DFT results

Tl2TeCl6 in #225
functional: HSEsol
cell volume V: 1010 Å³
number of formula units Z: 4

HgZn2Se3 in Imm2
functional: DFT-PBEsol
cell volume V (Z = 2): 291.3 Å³